According to r²SCAN+rVV10, NbTeSe (space group R3m) has a cell volume (hexagonal axes) of 223.6 Å³ and a number of formula units Z of 3.
At the PET-OMat-S (machine-learned potential) level, UNi5Si3 (space group P4/mmm) shows a volume of the unit cell of 117.3 Å³, a number of formula units Z of 1 and a volume per atom of 13.03 Å³.
According to MACE-MPA-0 (machine-learned potential), PdFePt3Ni3 (space group P-4m2) has a cell volume V of 108.6 Å³ and a number of formula units Z of 1.
According to HSE06, beta-lead orthovanadate has a unit-cell volume (26 atoms) of 414.4 Å³ and a volume per atom of 15.94 Å³.
According to r²SCAN+SOC, Ti2HfC3 (space group Immm) has a unit cell volume (Z = 2) of 131.5 Å³.
At the PBE+D3(BJ) level, TiSnS4 (space group C2/m) shows a unit-cell volume of 245.4 Å³, a number of atoms in the cell of 12 and a volume per atom of 20.45 Å³.
At the PBE level, Sn3Ge2Si4C3 (space group Cm) shows a volume of the conventional unit cell of 447.2 Å³ and a number of formula units Z of 2.
According to r²SCAN+D3(BJ), C16H8N2 (space group P-1) has a cell volume V of 262.5 Å³ and a number of formula units Z of 1.